DFT results

Formula	Symmetry	Method	Unit-cell volume [Å³]	Number of formula units Z	Volume per atom [Å³]
Ga2In2P3As	Cmm2, no. 35	PBE+D3(BJ)-ATM	376.2	2	23.51